{"formula": "KNpF4", "sg": "Cmmm", "xc": "r2SCAN+U", "distance to the convex hull [meV per atom]": 0.0, "volumetric mass density [g/cm3]": 5.78}
{"formula": "monoclinic ordered Na1.5Li0.5MnO3", "sg": "C2/m", "xc": "r2SCAN+U", "distance to the convex hull [meV per atom]": 0.0, "volumetric mass density [g/cm3]": 4.01}